| Crystal | Symmetry | System | Functional | Remark | Result |
|---|---|---|---|---|---|
| Sr2PtZn3Al4 | P-4m2 | - | r²SCAN | - | shear elastic modulus 31.7 GPa; tensile modulus 82.0 GPa; Poisson ratio (ν) 0.29; calculated density 5.49 g/cm^3; bulk modulus 66.2 GPa |
| rock salt VN | Fm-3m, cubic | - | r²SCAN | - | DOS at the Fermi level 0.80 per eV per atom |
| monoclinic Sb2SSeI2 | Pm, monoclinic | isolated sheet, 3L | rVV10 | doubtful | surface electron affinity (EA) 4.65 eV |
| TiSi2(111) [Fddd]/BaNb2O6(001) [C222_1] contact | - | - | r²SCAN+rVV10 with HSE06 band edges | this method failed a lab check: a barrier's change between two metals on one substrate | Ec − EF at the interface 0.43 eV; EF − Ev at the interface 3.91 eV |